Compound & Space group & Method & Remark & Result \\
\hline
KBC$_7$ & Amm2 & PET-OMAD-S (machine-learned potential) & - & conventional cell volume 233.3 Å³; number of atoms in the cell 18 \\
Hf3Ru6InGa2 & Immm & PBEsol & - & cell volume V 369.0 Å³; number of formula units Z 2 \\
CuBa$_2$GeSi$_2$ & Fmmm & r²SCAN & - & cell volume V 1235 Å³; number of atoms in the cell 48 \\
CsSbCl$_6$ & R-3 & LDA & - & cell volume (hexagonal axes, Z = 3) 639.4 Å³ \\
rock-salt InP & Fm-3m & r²SCAN & - & volume of the unit cell (8 atoms) 165.9 Å³; volume per atom 20.74 Å³ \\
CuAgLaGe$_2$ & I-4m2 & SevenNet-0 (machine-learned potential) & - & cell volume (10 atoms) 199.7 Å³; volume per atom 19.97 Å³ \\
NiPt$_3$AgFe$_5$ & Pmm2 & EAM (force field) & - & volume of the unit cell (10 atoms) 127.5 Å³ \\
Sc6GeTe3Se2 & C2/m & HSE06 & - & conventional cell volume 546.7 Å³; number of formula units Z 2 \\
PtCu3Al6 & P3m1 & BEEF-vdW & - & cell volume 155.1 Å³; number of formula units Z 1; volume per atom 15.51 Å³ \\
SnCaTe$_2$ & P4/mmm & SOGGA11 & - & conventional cell volume 126.4 Å³; number of atoms in the cell 4 \\
AlYbLiCl$_6$ & P-31c & r²SCAN & - & unit cell volume 402.5 Å³; number of formula units Z 2 \\
C$_4$H$_6$ClCuN$_{10}$ & P2/c & r²SCAN+rVV10 & - & conventional cell volume 492.8 Å³; number of atoms in the cell 44; volume per atom 11.20 Å³ \\
SnPb3Se4 & Pm-3m & optB88-vdW & - & volume of the conventional unit cell 239.2 Å³; number of atoms in the cell 8 \\
MoTi$_3$C$_3$N & Cm & PET-OMAD-S (machine-learned potential) & - & conventional cell volume 156.5 Å³; number of formula units Z 2; volume per atom 9.783 Å³ \\
Ti3WO8 & Immm & PBEsol & doubtful & volume of the unit cell 254.1 Å³; number of atoms in the cell 24 \\
NaScSe$_2$O$_6$ & Pnma & vdW-DF2 & - & volume of the unit cell 614.0 Å³; number of atoms in the cell 40 \\
CrMgNaF$_6$ & P321 & PBE+U & - & volume of the conventional unit cell (27 atoms) 331.6 Å³ \\
UAg$_2$Tl$_2$Te$_4$ & C2/m & r²SCAN+rVV10 & - & conventional cell volume (18 atoms) 553.7 Å³; volume per atom 30.76 Å³ \\
Tl$_2$Co(H$_2$P$_2$O$_7$)$_2$·2H$_2$O & P-1 & r²SCAN+U & - & cell volume V (31 atoms) 371.1 Å³; volume per atom 11.97 Å³ \\
Ba3Sr2In5Bi & P-6m2 & r²SCAN & - & volume of the conventional unit cell 390.8 Å³; number of atoms in the cell 11 \\
TaLuO$_4$ & Pnc2 & MACE-MPA-0 (machine-learned potential) & - & volume of the conventional unit cell (12 atoms) 152.7 Å³ \\
InSb & - & PBEsol & - & cell volume V 277.1 Å³; number of atoms in the cell 8 \\
WTaSi2 & Pmc21 & MACE-MPA-0 (machine-learned potential) & - & unit cell volume 117.3 Å³; number of atoms in the cell 8; volume per atom 14.66 Å³ \\
Ti$_3$MgO$_4$ & P-1 & r²SCAN+U & - & cell volume 513.6 Å³; number of formula units Z 6; volume per atom 10.70 Å³ \\